First-principles data

At the MACE-MPA-0 (machine-learned potential) level, Sb2WO6 (Aea2) (remark: doubtful: it relaxed to a cell whose proportions differ from the given one's by over 8%) shows a unit cell volume of 535.9 Å³ and a number of formula units Z of 4.
According to r2SCAN, Mg2Ga3 (P4/mbm) has a unit cell volume of 189.5 Å³ and a number of formula units Z of 2.
According to r2SCAN, Li3O4Os (C2/c, no. 15) has a unit cell volume of 287.4 Å³ and a number of formula units Z of 4.
At the MACE-MPA-0 (machine-learned potential) level, AuHf3Ru2 (P4/mmm, no. 123) shows a volume of the unit cell (Z = 1) of 108.3 Å³.
At the r2SCAN+rVV10 level, Cl5CsK4 (Immm, no. 71) shows a cell volume V of 653.8 Å³ and a number of formula units Z of 2.
According to PBEsol, LuSSeTe2Y3 (Pm, no. 6) has a conventional cell volume (Z = 1) of 195.5 Å³.
According to r2SCAN, CuTi2Zr (P4/mmm, no. 123) has a volume of the conventional unit cell of 68.72 Å³ and a number of atoms in the cell of 4.
According to r2SCAN+D4, Cd3HgS3Se (Pm, no. 6) has a unit cell volume of 208.6 Å³, a number of formula units Z of 1 and a volume per atom of 26.08 Å³.
At the PBEsol level, CaMg2Bi2 (P-3m1) shows a volume of the unit cell (5 atoms) of 147.4 Å³.
According to GFN1-xTB (tight binding), AlIn2P3 (I-4m2, no. 119) has a unit cell volume (12 atoms) of 294.7 Å³.
At the r2SCAN level, AgCsMgTe2 (I-4m2, no. 119) shows a volume of the conventional unit cell (10 atoms) of 339.7 Å³.
At the PBE level, B2 YMg (Pm-3m) shows a unit cell volume of 54.92 Å³ and a number of formula units Z of 1.
At the HSE06 level, spinel CoCr2O4 (Fd-3m) shows a unit cell volume (Z = 8) of 577.9 Å³.
According to PBEsol, thortveitite-type scandium pyrogermanate has a cell volume V (22 atoms) of 273.8 Å³.
At the SevenNet-l3i5 (machine-learned potential) level, AlP2Ti (P-4m2, no. 115) shows a volume of the conventional unit cell (Z = 1) of 86.60 Å³ and a volume per atom of 21.65 Å³.
At the r2SCAN level, Ba6Gd2Te3O18 (I4/mmm) shows a cell volume V (58 atoms) of 904.8 Å³.
At the r2SCAN level, CrTi2NbN4 (Cmmm) shows a cell volume V (Z = 2) of 154.7 Å³ and a volume per atom of 9.670 Å³.
According to r2SCAN, BaBe2P2 (I4/mmm) has a unit cell volume (10 atoms) of 181.0 Å³ and a volume per atom of 18.10 Å³.
According to GFN1-xTB (tight binding), ordered Si0.5Ge0.5 (P63mc, no. 186) has a conventional cell volume of 370.3 Å³ and a number of atoms in the cell of 16.
According to PBEsol, MoTi4V (Amm2, no. 38) has a unit-cell volume of 186.5 Å³ and a number of atoms in the cell of 12.
According to PET-OMat-S (machine-learned potential), MnP-type FeP (Pnma) has a conventional cell volume of 90.59 Å³, a number of atoms in the cell of 8 and a volume per atom of 11.32 Å³.
According to r2SCAN+rVV10, Ra4Ba2Au3As3 (P-3m1) has a cell volume (Z = 1) of 465.0 Å³.
At the PBEsol level, CHf2N (P-6m2, no. 187) shows a unit-cell volume of 94.83 Å³ and a number of formula units Z of 2.
At the PBE level, AsPRb6 (P-6m2, no. 187) shows a conventional cell volume of 346.6 Å³, a number of formula units Z of 1 and a volume per atom of 43.32 Å³.
According to PBEsol, ordered CdS0.5Te0.5 (I-42d, no. 122) has a unit cell volume (16 atoms) of 461.7 Å³.
According to r2SCAN+U, Cu2Mg5NiO8 (P4/mmm, no. 123) has a unit cell volume of 148.3 Å³ and a number of formula units Z of 1.
According to r2SCAN, C3CaZr5 (P2/c, no. 13) has a volume of the conventional unit cell of 1347 Å³ and a number of formula units Z of 8.
At the r2SCAN level, CaAu2GeS4 (I222) shows a unit cell volume (Z = 2) of 383.9 Å³ and a volume per atom of 23.99 Å³.
At the PBE level, rock-salt gadolinium arsenide shows a volume of the conventional unit cell of 204.6 Å³ and a number of formula units Z of 4.
According to r2SCAN+D3(BJ)-ATM, CsCl3 (R-3m) has a cell volume V (hexagonal axes, 12 atoms) of 377.8 Å³.
At the r2SCAN level, Co2Ge2TiZr3 (Pm, no. 6) shows a volume of the conventional unit cell of 135.7 Å³ and a number of formula units Z of 1.
According to r2SCAN, Ni2SiZr (P63/mmc, no. 194) has a unit cell volume of 109.8 Å³, a number of formula units Z of 2 and a volume per atom of 13.73 Å³.